r2SCAN gives La8RhAg2 (space group C2/m) a plasma frequency of 2.18 eV, an rms electron group velocity at E$_{F}$ of 2.38 ×10⁵ m/s, a ρ·λ of 26.6 ×10⁻¹⁶ Ω m², a min. plasma freq. of 1.92 eV, a largest principal plasma frequency of 2.43 eV and a ρ × λ (best axis) of 22.5 ×10⁻¹⁶ Ω m². r2SCAN gives monoclinic Mg$_{4}$In$_{3}$Ga$_{2}$ (space group C2/m) a worst-axis ρ$_{0λ}$ of 25.0 ×10⁻¹⁶ Ω m². AK13 predicts that rhombohedral ordered AlP$_{0.5}$As$_{0.25}$Sb$_{0.25}$ (space group R3m) (2 GPa) has a computed lowest direct bandgap of 1.711 eV. HSE06 gives the ($\mathrm{F_{i}}$ + $\mathrm{Al_{Zn}}$) complex in monoclinic InGaZnO$_{4}$ (space group P2/m) (long-range-ordered alloy) (remark: shallow levels aren't counted) a lowest stable q of 0 e. r2SCAN gives MgY on Si(110) an interface energy per unit area of -0.88 J/m^2. evGW0@PBEsol gives triclinic ordered NaAl$_{0.25}$Ga$_{0.75}$O$_{2}$ (space group P1) a computed bandgap energy of 5.8 eV. r2SCAN predicts that Mg2ZnIn3 (space group Cm) has a plasma frequency of 8.30 eV, an rms electron group velocity at E$_{F}$ of 13.1 ×10⁵ m/s, a ρ·λ of 9.67 ×10⁻¹⁶ Ω m², a min. plasma freq. of 7.55 eV, a largest principal plasma frequency of 9.10 eV and a ρ × λ (best axis) of 8.32 ×10⁻¹⁶ Ω m². r2SCAN gives monoclinic AgZn$_{5}$Al$_{4}$ (space group C2/m) a plasma frequency of 8.70 eV, an rms electron group velocity at E$_{F}$ of 12.4 ×10⁵ m/s, a ρ·λ of 8.55 ×10⁻¹⁶ Ω m², a min. plasma freq. of 8.04 eV, a largest principal plasma frequency of 9.17 eV and a ρ × λ (best axis) of 7.88 ×10⁻¹⁶ Ω m². r2SCAN predicts that monoclinic Hf$_{3}$Zr$_{2}$Sn$_{2}$ (space group C2/m) has a perceptual lightness L* of 77, a redness (a*) of 1, a yellowness (b*) of 3 and a C* (CIELAB color) of 3. r2SCAN gives tetragonal Mg$_{2}$Pt$_{2}$In (space group P4/mbm) a reflectivity at 450 nm of 62 %, a reflectivity at 550 nm of 69 %, a reflectivity at 633 nm of 75 % and a reflectivity at 650 nm of 76 %. r2SCAN predicts that monoclinic Be$_{2}$InSi$_{2}$N$_{5}$ (space group P2$_{1}$) has an atomic volume of 9 Å3/atom. r2SCAN gives Pt12GaSn3 (space group P4/mmm) a real part of the relative permittivity at 633 nm of 11 and an ε$_{2}$ at 633 nm of 45. r2SCAN predicts that trigonal CaLaPd$_{2}$Zn$_{2}$ (space group P-3m1) has a mean Bader effective charge Q$_{B}$ of Ca of 1.39 e, a mean Bader effective charge Q$_{B}$ of La of 1.53 e, a mean Bader effective charge Q$_{B}$ of Pd of -1.24 e and a mean Bader effective charge Q$_{B}$ of Zn of -0.22 e. HSE06+D3(BJ) gives the neutral $\mathrm{Sn_{Hf}}$ defect in trigonal HfSnS$_{2}$Te$_{2}$ (space group P-3m1) (24-atom supercell, elemental reference states) (remark: doubtful: it includes the strain energy of another functional's geometry) a formation enthalpy of 3.2 eV. PBEsol gives tetragonal K$_{4}$Sr$_{3}$CdBi$_{4}$ (space group I-42m) a formation enthalpy of -0.6 eV/atom. r2SCAN predicts that hexagonal BaPd$_{6}$In$_{4}$ (space group P-6m2) has a worst-axis ρ$_{0λ}$ of 20.9 ×10⁻¹⁶ Ω m². r2SCAN predicts that hexagonal ScRh$_{3}$Ge$_{2}$ (space group P6$_{3}$/mmc) has a reflectivity at 450 nm of 43 %, a reflectivity at 550 nm of 45 %, a reflectivity at 633 nm of 48 % and a reflectivity at 650 nm of 49 %. r2SCAN+rVV10 and r2SCAN predicts that rhombohedral NH$_{4}$Be$_{2}$(BO$_{3}$)F$_{2}$ (space group R3) has an electron Fröhlich coupling constant of 2.68, a polaronic binding energy of a conduction electron of 223 meV, an electron-polaron mass m$_{pol}$ of 0.99 mₑ and an average energy of the polar longitudinal-optic modes of 80 meV. r2SCAN gives monoclinic CsAsF$_{4}$ (space group P2$_{1}$) (remark: without LO-TO splitting) a highest-frequency Γ mode without LO–TO splitting of 650 cm-1. r2SCAN predicts that orthorhombic YAl (space group Cmcm) has a T$_{Curie}$ of 74 K, a T$_{MF}$ of 83 K, a paramagnetic Curie temperature θ$_{p}$ of 83 K and a magnon bandwidth W of 189 meV. r2SCAN predicts that tetragonal HfPt$_{6}$Al (space group P4/mmm) has a density of states at the Fermi level with spin-orbit coupling of 0.49 per eV per atom and a cohesion energy calculated with SO coupling of 5.98 eV/atom. r2SCAN shifted to the HSE06 gap gives monoclinic Ag$_{2}$V$_{2}$O$_{7}$ (space group C2/m) a computed absorption onset energy minus bandgap of 0.20 eV, a photon energy at which the direct absorption coefficient reaches 10 μm⁻¹ of 1.55 eV, a direct-transition absorption coefficient α(589 nm) of 37 per μm and an ideal PCE at 0.5 μm absorber thickness (direct transitions only) of 26.4 %. HSE06 predicts that electrons in ErNbO4 (erbium niobate) (space group C2/c) has a thermoelectric power (TEP) at 600 K with doping of 1e+18 per cubic centimetre of -763 uV/K, a thermoelectric power (TEP) at 600 K with doping of 1e+19 per cubic centimetre of -565 uV/K, a thermoelectric power (TEP) at 600 K with doping of 1e+20 per cubic centimetre of -368 uV/K and a thermoelectric power (TEP) at 600 K with doping of 1e+21 per cubic centimetre of -182 uV/K. r2SCAN+rVV10 predicts that a R-3 ZnTiO$_{3}$(10-14)/F-43m InP(110) junction has a work of separation W$_{sep}$ of 0.38 J/m^2, a minimum atom–atom distance between film and substrate of 1.68 Å and an interface dipole of 0.43 eV. r2SCAN+rVV10 predicts that orthorhombic Cs$_{2}$GaSb$_{2}$ (space group Pnma) has a constant-volume specific heat capacity at 298 K of 0.210 J/g·K. r2SCAN predicts that NaCaOF (space group P4/mmm) has an effective mass of conduction electrons within the a–b plane of 0.55 mₑ and a m$_{e}$*[001] of 0.40 mₑ. r2SCAN+rVV10 gives the 121Sb Mössbauer spectrum of trigonal RbAcAu$_{2}$Sb$_{2}$ (space group P-3m1) a Sb Mössbauer shift δ (w.r.t. InSb) of 0.96 mm/s, an electric quadrupole interaction parameter eQV_zz for antimony of 10.80 mm/s, a V$_{zz}$(Sb) of -24.6 ×10²¹ V/m² and a quadrupole asymmetry parameter for antimony of 0.00. r2SCAN gives the (110) facet of monoclinic Ca$_{3}$Al$_{2}$N$_{4}$ (space group C2/c) (terminated by Ca over N) an outward shift δz of outer Ca atoms with respect to mid-slab of -0.02 Å. r2SCAN predicts that orthorhombic Y$_{2}$ScN$_{3}$ (space group Immm) has a mean Bader effective charge Q$_{B}$ of Y of 1.96 e, a mean Bader effective charge Q$_{B}$ of Sc of 1.89 e and a mean Bader effective charge Q$_{B}$ of N of -1.94 e. r2SCAN gives monoclinic SrMg$_{11}$Au (space group C2/m) a 5d orbital population per Au atom (occupied states) of 9.8 and an occupied Au 5d band center relative to the Fermi level of -4.96 eV. r2SCAN gives rhombohedral MgSn$_{2}$ (space group R-3m) a volume-normalized absorption cross section of a small nanosphere in water (400–700 nm) of 10 μm²/μm³ and a volume-normalized absorption cross section of a small nanosphere in water (700–1350 nm) of 2.8 μm²/μm³. r2SCAN predicts that cubic Ca$_{3}$MgGa (space group Pm-3m) has a 4s orbital population per Ga atom (occupied states) of 1.7, an occupied Ga 4s band center relative to the Fermi level of -5.71 eV, a 4p orbital population per Ga atom (occupied states) of 3.7 and an occupied Ga 4p band center relative to the Fermi level of -1.14 eV.